Calculated properties

## MgInSn2 (P4/mmm, tetragonal)
DFT-r2SCAN results
per-atom electron population of the occupied Sn(5p) states: 2.7
centre of gravity of the occupied Sn 5p states with respect to the Fermi energy: -3.17 eV

## La2P3N7 (C2/c, monoclinic)
DFT-r2SCAN results
per-atom electron population of the occupied N(2p) states: 4.2
occupied N 2p band center relative to the valence band maximum: -3.05 eV

## CuAu5Ge (C2/c, monoclinic)
DFT-r2SCAN results
per-atom electron population of the occupied Cu(3d) states: 9.8
centre of gravity of the occupied Cu 3d states with respect to the Fermi energy: -2.91 eV
per-atom electron population of the occupied Au(5d) states: 9.7
centre of gravity of the occupied Au 5d states with respect to the Fermi energy: -4.48 eV
per-atom electron population of the occupied Ge(4s) states: 1.6
centre of gravity of the occupied Ge 4s states with respect to the Fermi energy: -9.15 eV

## Sr4SnP (P4/mmm, tetragonal)
DFT-r2SCAN results
per-atom electron population of the occupied Sn(5s) states: 1.7
centre of gravity of the occupied Sn 5s states with respect to the Fermi energy: -7.12 eV
per-atom electron population of the occupied Sn(5p) states: 4.5
centre of gravity of the occupied Sn 5p states with respect to the Fermi energy: -1.58 eV
per-atom electron population of the occupied P(3p) states: 4.9
centre of gravity of the occupied P 3p states with respect to the Fermi energy: -2.85 eV